At the PET-OMat-S (machine-learned potential) level, Ni2OSe [P4/mmm] shows a unit cell volume of 55.34 Å³ and a number of atoms in the cell of 4.

According to DFT-r2SCAN, BBe7Ni [R3m] has a conventional cell volume (hexagonal axes, Z = 3) of 219.8 Å³.

At the DFT-r2SCAN level, AgLa3Mg2 [Cmmm] shows a unit cell volume (Z = 2) of 361.4 Å³.

At the revPBE level, Ni4Si10V [R-3m] shows a unit cell volume (hexagonal axes) of 632.3 Å³ and a number of atoms in the cell of 45.

According to LDA+U, AgAsCuO4 [I-4] has a cell volume V (Z = 2) of 179.6 Å³.

According to PET-MAD-S 1.6 (machine-learned potential), Pb4Po3Te [Pm-3m] has a unit-cell volume of 293.3 Å³ and a number of formula units Z of 1.

At the DFT-r2SCAN level, C4Hf3N2ScZr2 [Pmma] shows a volume of the unit cell of 298.1 Å³ and a number of atoms in the cell of 24.

According to r²SCANh, Ag2CaSe2 [P-3m1] has a volume of the unit cell of 115.8 Å³, a number of formula units Z of 1 and a volume per atom of 23.16 Å³.

According to DFT-PBEsol, GaIn11La2Li2 [Fmm2] has a volume of the unit cell of 1520 Å³, a number of atoms in the cell of 64 and a volume per atom of 23.75 Å³.

At the DFT-PBEsol level, BiGaNb6 [Pm-3] shows a cell volume (8 atoms) of 142.5 Å³.

At the DFT-r2SCAN level, S2Se2SnTi [Imm2] shows a conventional cell volume of 569.4 Å³ and a number of atoms in the cell of 24.

At the SevenNet-0 (machine-learned potential) level, Ba4O12Sn3Zr [Im-3m] shows a volume of the conventional unit cell (Z = 2) of 594.3 Å³.